At the r2SCAN+U level, monoclinic MgCo2(PO4)2 [C2/c] shows a cell volume of 1171 Å³ and a number of atoms in the cell of 104.

At the r²SCAN level, apatite-type Pb5(PO4)3F shows a unit cell volume of 628.3 Å³ and a number of atoms in the cell of 42.

At the GGA-PBEsol level, rhombohedral Cu2In2SnSb [R3m] shows a cell volume V (hexagonal axes, 18 atoms) of 383.6 Å³.

According to revTPSS, AuIn2 [Fm-3m] has a cell volume V of 279.6 Å³ and a number of formula units Z of 4.